Simulation summary

| crystal | space group | case | method | result |
|---|---|---|---|---|
| tetragonal IrPbSn | P4/nmm | 1/1 superlattice | r2SCAN meta-GGA | density of states within about 0.4 eV of the Fermi level 0.415 states/eV per atom |
| monoclinic Mg2PbPd3 | C2/m | - | GGA-PBEsol | density of states within about 0.4 eV of the Fermi level 0.376 states/eV per atom; shear modulus (Hill average) 30.29 GPa; Young's modulus (Hill average) 83.23 GPa; Poisson's ratio (Hill average) 0.374; longitudinal speed of sound in a polycrystal 3.983 km/s; transverse speed of sound in a polycrystal 1.788 km/s |